Computed values

BaMgBiH (P3m1, no. 156) by r2SCAN+rVV10 -> d<sub>NN</sub>(Mg–H) 1.90 Å, d<sub>NN</sub>(Ba–H) 2.81 Å, d<sub>NN</sub>(Mg–Bi) 2.84 Å
perovskite-type Rh3TmB by r2SCAN -> d<sub>NN</sub>(Rh–B) 2.07 Å, d<sub>NN</sub>(Tm–Rh) 2.93 Å